Simulation summary

## Bi$_3$AsTe$_3$ (001) (#11), terminated by Te over BiTe, from the bulk band edges
HSE06 results
surface ionization potential (IP): 4.91 eV